Task: estimate the r²SCAN result for triclinic Y2ScZrO5N in P1, triclinic.
Answer: unit-cell volume 132.3 Å³ and number of formula units Z 1

Task: estimate the GFN1-xTB (tight binding) result for triclinic ZrTiSe4 in P-1, triclinic.
Answer: unit-cell volume 246.5 Å³ and number of formula units Z 2

Task: estimate the GGA-PBE result for orthorhombic InAgO in Cmme, orthorhombic.
Answer: unit-cell volume 248.5 Å³ and number of formula units Z 4

Q: What does r²SCAN give for MgCdO2 in C2/c?
A: The unit-cell volume is 187.7 Å³ and the number of formula units Z is 4.

Task: estimate the TPSS result for monoclinic K2Ti2O5 in C2/m, monoclinic.
Answer: unit-cell volume 289.6 Å³ and number of formula units Z 2

Q: What does r2SCAN+rVV10 give for triclinic C13H17N3O4 in P-1, triclinic?
A: The unit-cell volume (Z = 2) is 647.5 Å³.

Q: What does r2SCAN+U give for monoclinic Na2Li2NiCo2W2O11 in C2, monoclinic?
A: The unit-cell volume (40 atoms) is 538.8 Å³.

Q: What does GGA-PBEsol give for K4LiCuAsSb in Cm?
A: The unit-cell volume (16 atoms) is 490.4 Å³.

Q: What does AM05 give for monoclinic Pb5SSe4 in C2/m, monoclinic?
A: The unit-cell volume is 560.0 Å³ and the number of formula units Z is 2.

Q: What does MACE-MPA-0 (machine-learned potential) give for C15 ZrZn2 in Fd-3m, cubic?
A: The unit-cell volume is 400.7 Å³, the number of formula units Z is 8 and the volume per atom is 16.70 Å³.

Q: What does PBEsol+U give for tetragonal KLaTi2O6 in P4/mmm, tetragonal?
A: The unit-cell volume is 118.4 Å³ and the number of atoms in the cell is 10.

Task: estimate the r²SCAN result for tetragonal Ca5Zr2Sb4 in P-4m2, tetragonal.
Answer: unit-cell volume 328.6 Å³ and number of atoms in the cell 11